DFT results

With r2SCAN meta-GGA, we obtain for SrCaMg (P4/nmm) an interband ε2 (3 eV) of 1.4 and an interband ε2 (5 eV) of 2.6.